Compound	Space group	Theory	Remark	B/G	Longitudinal wave velocity [km/s]	Transverse speed of sound [km/s]	vm [km/s]	TD [K]	Theoretical minimum κL [W/(m·K)]	lab value
HfTiTe4	P2/m, monoclinic	r2SCAN+rVV10	metallic, and in good metals electrons carry most of the heat	1.41	2.82	1.70	1.88	182	0.37	-
Ti5AgZn6	Immm, orthorhombic	r2SCAN	metallic, and in good metals electrons carry most of the heat	2.27	5.18	2.73	3.05	365	0.96	-
Ba2Zn3GaSn4	P-4m2, tetragonal	r2SCAN	metallic, and in good metals electrons carry most of the heat	2.02	3.56	1.94	2.17	218	0.47	-
BaCaTi2O6	Amm2, orthorhombic	r2SCAN	-	1.72	6.11	3.50	3.89	496	1.3	-
CaZn6Si2	P4/mmm, tetragonal	r2SCAN	metallic, and in good metals electrons carry most of the heat	2.94	4.61	2.23	2.51	295	0.79	-
tungsten pentafluoride	C2/c, monoclinic	r2SCAN+U+rVV10	-	1.52	2.88	1.70	1.89	238	0.63	-
AuSn2As	R-3m, rhombohedral	r2SCAN	metallic, and in good metals electrons carry most of the heat	2.24	3.59	1.90	2.12	221	0.50	-
Sc5NiGa4	P4/mmm	r2SCAN	metallic, and in good metals electrons carry most of the heat	2.32	5.22	2.73	3.05	347	0.86	-
Mg6GaSn5	P2/m, monoclinic	r2SCAN	metallic, and in good metals electrons carry most of the heat	4.66	3.66	1.49	1.69	178	0.46	-
chalcopyrite silver gallium sulfide	I-42d, tetragonal	r2SCAN	-	3.38	4.52	2.08	2.35	251	0.63	Debye temperature 255 K (T → 0 K)
BaMgGaGe2	I-4m2	r2SCAN	metallic, and in good metals electrons carry most of the heat	2.09	3.89	2.10	2.34	242	0.54	-
MgPdSn3	C2/m, monoclinic	r2SCAN	metallic, and in good metals electrons carry most of the heat	2.94	3.71	1.79	2.02	209	0.49	-
Co4CuAl5	P4/mmm, tetragonal	r2SCAN	metallic, and in good metals electrons carry most of the heat	1.50	7.19	4.27	4.73	621	1.7	-
Ba8Bi5Sb	I-4	r2SCAN+rVV10	metallic, and in good metals electrons carry most of the heat	2.02	2.73	1.49	1.66	142	0.26	-
BaIr2Al9	P6/mmm, hexagonal	r2SCAN	metallic, and in good metals electrons carry most of the heat	1.53	5.67	3.35	3.71	411	0.95	-
Cs2Cu3SnF12	P21/c, monoclinic	r2SCAN	-	1.74	3.59	2.04	2.27	266	0.66	-
K3Ce(PO4)2	P21/m, monoclinic	r2SCAN+U	-	2.11	5.01	2.70	3.01	368	0.97	-
Ni2PtGe	I4/mcm, tetragonal	r2SCAN	metallic, and in good metals electrons carry most of the heat	2.93	4.89	2.37	2.66	341	0.99	-
AgTaWO6	R3, rhombohedral	r2SCAN	-	5.25	4.64	1.81	2.05	260	0.84	-
Nb6InSi	Pm-3, cubic	r2SCAN	metallic, and in good metals electrons carry most of the heat	2.99	5.51	2.65	2.98	341	0.89	-
CaBi2TaO8	Cmmm, orthorhombic	r2SCAN	metallic, and in good metals electrons carry most of the heat	2.14	5.60	3.00	3.35	416	1.1	-
SrCdAs2O7	P-1, triclinic	r2SCAN	-	2.10	4.91	2.65	2.96	368	0.99	-
Sc4Pt2Zn	R-3m, rhombohedral	r2SCAN	metallic, and in good metals electrons carry most of the heat	2.90	4.52	2.20	2.47	272	0.68	-
Fe2ZrF8	C2/m, monoclinic	r2SCAN+U	-	2.99	4.65	2.23	2.51	315	0.90	-